Simulation summary

Crystal	Space group	Method	Result
orthorhombic GaNbO6W	Pbcn	DFT (r2SCAN)	volume of the unit cell (36 atoms) 389.2 Å³
orthorhombic Sb2Se2SrTe8	C222_1	DFT (r2SCAN)	conventional cell volume (52 atoms) 1867 Å³; volume per atom 35.91 Å³
In2AuSb3	P-3m1	PET-MAD-S 1.6 (machine-learned potential)	conventional cell volume 160.5 Å³; number of formula units Z 1
orthorhombic AuBr3Cs4	Cmmm	vdW-DF-cx	unit cell volume 740.9 Å³; number of atoms in the cell 16
Zr3N2	R-3c	PET-OMat-S (machine-learned potential)	conventional cell volume (hexagonal axes, Z = 6) 436.2 Å³
trigonal CN2SnTi2	P3m1	DFT-PBEsol	unit cell volume 63.87 Å³; number of atoms in the cell 6; volume per atom 10.65 Å³
hexagonal HfS2 (hafnium(IV) sulfide)	P6_3/mmc	HSE06+D3	unit cell volume (6 atoms) 135.5 Å³
MgScRh	I4mm	PET-OMat-S (machine-learned potential)	volume of the conventional unit cell (Z = 2) 111.8 Å³
hexagonal B2NP	P-6m2	rev-vdW-DF2	unit-cell volume (4 atoms) 49.43 Å³
monoclinic In6MgPd2	C2/m	DFT (r2SCAN)	unit cell volume 398.2 Å³; number of formula units Z 2; volume per atom 22.12 Å³
SnSiO4	F-43m	DFT-PBEsol	volume of the unit cell (24 atoms) 537.7 Å³
rhombohedral AlInO6SnSr	R3	DFT (r2SCAN)	conventional cell volume (hexagonal axes) 432.9 Å³; number of formula units Z 3; volume per atom 14.43 Å³